Simulation summary

Pt₃Ir (space group Pmmm); LDA; unit cell volume (4 atoms): 58.02 Å³; volume per atom: 14.51 Å³